Computed values

| Formula | Space group | Theory | Result |
|---|---|---|---|
| Be2Si2PAs3 | C2 | r2SCAN-L | unit cell volume 293.6 Å³; number of formula units Z 2 |
| Li2TiN2 | P-3m1 | DFT-r2SCAN | unit cell volume 43.70 Å³; number of atoms in the cell 5 |
| Zn5SnSi | P4/mmm | vdW-DF | unit cell volume 131.1 Å³; number of formula units Z 1; volume per atom 18.73 Å³ |
| B2 CoAl | Pm-3m | PET-MAD-S 1.6 (machine-learned potential) | unit cell volume 22.44 Å³; number of formula units Z 1 |
| PbCuAsS3 | Pmn21 | PBE0 | unit cell volume (Z = 4) 563.8 Å³ |
| La2BiTe | Cmme | DFT-r2SCAN | unit cell volume 1140 Å³; number of formula units Z 8; volume per atom 35.62 Å³ |
| Ba2NiCu | R3m | r2SCAN+rVV10 | unit cell volume (hexagonal axes) 400.8 Å³; number of formula units Z 3 |
| Sc3Bi2As | Fddd | r2SCAN+rVV10 | unit cell volume 2349 Å³; number of formula units Z 16 |
| Ti3AlTe6 | R-3 | DFT-r2SCAN | unit cell volume (hexagonal axes) 770.2 Å³; number of atoms in the cell 30 |
| WMoS6 | P4/mmm | DFT (LDA) | unit cell volume 196.2 Å³; number of formula units Z 1 |
| TlAgMnSnI6 | R3 | DFT (LDA) | unit cell volume (hexagonal axes, Z = 3) 1019 Å³ |
| WRe3C2 | P63/mmc | DFT-r2SCAN | unit cell volume 140.6 Å³; number of atoms in the cell 12 |
| CsCuO | Cmcm | DFT (LDA) | unit cell volume (Z = 4) 281.8 Å³ |
| α-trisodium phosphate | P-421c | DFT-r2SCAN | unit cell volume 813.4 Å³; number of atoms in the cell 64; volume per atom 12.71 Å³ |
| In2Ga3P5 | R3m | MACE-MPA-0 (machine-learned potential) | unit cell volume (hexagonal axes) 696.6 Å³; number of formula units Z 3 |
| Li2MgZnSb2 | P-4m2 | DFT-r2SCAN | unit cell volume 136.9 Å³; number of formula units Z 1 |
| Sc3Rh3FeCo2Cd3 | Imm2 | DFT-PBEsol | unit cell volume 369.2 Å³; number of atoms in the cell 24; volume per atom 15.38 Å³ |
| cubic potassium niobate | - | DFT-PBEsol | unit cell volume (5 atoms) 63.27 Å³ |
| cubic barium chloride | - | DFT-r2SCAN | unit cell volume (12 atoms) 397.8 Å³ |
| α-arsenic telluride | - | PET-MAD-S 1.6 (machine-learned potential) | unit cell volume 624.4 Å³; number of atoms in the cell 20 |
| Mg4Si3GeP2As6 | P1 | DFT-PBEsol | unit cell volume 367.6 Å³; number of formula units Z 1 |
| LaNiZnGe | R3m | r2SCAN+rVV10 | unit cell volume (hexagonal axes, 12 atoms) 233.2 Å³; volume per atom 19.43 Å³ |
| Sr2IrCd | Cm | HISS | unit cell volume 290.4 Å³; number of atoms in the cell 8; volume per atom 36.29 Å³ |
| strontium magnesium niobate (Sr3MgNb2O9) | P-3m1 | r2SCAN+rVV10 | unit cell volume 191.0 Å³; number of formula units Z 1 |